Calculated properties

crystal; space group; system; method; remark; result
KLiPdSb2; Cmcm; -; r2SCAN+rVV10; without LO-TO splitting; top zone-centre optical mode 253 cm-1
WTcRuGa; F-43m; -; DFT-r2SCAN; -; net magnetization 0.0 μ_B/atom
FeGeMn8; P4/n; -; DFT-r2SCAN; -; heat of formation 0.0 eV per atom
Au3KS2; P-3m1; -; DFT-HSE06; -; calculated bandgap energy 2.0 eV
NiSb2; Pnnm; (0 1 0) slab, 9.6 Å film; DFT (LDA); -; work function φ 4.8 eV
GaHSiSr; P3m1; -; DFT-PBEsol; doubtful: the gap is so narrow that the bands may be inverted; electron effective mass m* 0.29 mₑ
CsO3Se; Cc; -; r2SCAN+rVV10; -; net magnetization 0.0 μ_B/atom
F6IrRb; R-3; -; DFT-r2SCAN; -; "mass density 5.15 g/cc; energy relative to competing phases -65 meV/atom; cohesive energy of the solid 3.79 eV per atom"
BeGeRh2; Fm-3m; -; DFT-r2SCAN; -; r2SCAN square-wire resistivity ρ (w = 8 nm, T = 300 K) 42.9 uOhm cm
IrRh3; Pnnm; -; DFT-PBE; -; "mass density 14.68 g/cc; energy relative to competing phases 21 meV/atom; cohesive energy of the solid 6.12 eV per atom; DOS at EF 1.36 per eV per atom"
Lu2NiPd; P4/mmm; -; linear response in r2SCAN; -; r2SCAN electron-phonon coupling strength 0.28
1000 °C-grown Si with 10^19.4/cm³ Ga doping; -; -; HSE (25% exact exchange in Si, 33% in Ge) defect energies in mass action; -; log10 of the hole concentration in cm⁻³ 19.40
Rb2TlSb; Fm-3m; -; r2SCAN+rVV10; -; "modulus of elasticity in shear 8 GPa; tensile modulus 22 GPa"
Ca2Ag3Zn14; R-3m; -; DFT-r2SCAN; -; mean atomic volume 17 Å3/atom
TaW4Ge4; I4/m; -; DFT-r2SCAN; -; net magnetization 0.0 μ_B/atom
Mo2Nb; P-3m1; -; DFT-PBEsol; -; mean atomic volume 16 Å3/atom